Calculated properties

Calculations on rock-salt lanthanum antimonide [#225] with the relaxation of a second structure type (r2SCAN) yield a calculated Kohn–Sham gap change on transformation to the zincblende phase of 1.54 eV and a volumetric change ΔV/V on adopting the sphalerite (B3) structure of 36.3 %.